{"compound": "Bi2CuSbO6", "space_group": "No. 14", "system": "Sn-for-Bi substitution", "method": "r2SCAN with HSE06 band edges", "zero-phonon line (ZPL) for electron capture at q = 0 [eV]": 1.70, "relaxation energy for electron capture in charge state 0 [eV]": 0.90, "average phonon energy for electron capture in charge state 0 [meV]": 44, "classical barrier height Eb for radiationless electron capture at defect charge 0 [eV]": 0.18, "emission peak energy for radiative electron capture in charge state 0 [eV]": 0.80, "300 K emission peak width (FWHM) for capture of a CBM electron by the 0 charge state [eV]": 0.56}
{"compound": "HfCu4Ag", "space_group": "No. 216", "method": "r2SCAN meta-GGA", "ΔEf [eV/atom]": -0.2}
{"compound": "alpha-B6O", "method": "HSE06 hybrid DFT", "calculated band gap Eg [eV]": 2.8}
{"compound": "fluorite-type SrCl2", "space_group": "Fm-3m", "experiment": "shear modulus 16.1 GPa (fluorite)", "method": "r2SCAN meta-GGA", "G [GPa]": 15, "tensile modulus [GPa]": 40}